Simulation summary

At the r2SCAN+rVV10 level, GaZrBr₇ (Pc, #7) shows a B/G of 2.11, a compressional wave velocity of 2.04 km s⁻¹, a v_t of 1.10 km s⁻¹, an average sound speed v_avg of 1.23 km s⁻¹, a Debye temp. of 111 K and a κ_min of 0.22 W/m·K.